Computed values

Hf₄LaN₆ (Cmcm) was studied in DFT-r2SCAN, where its volume equals 12.9 Å³/atom.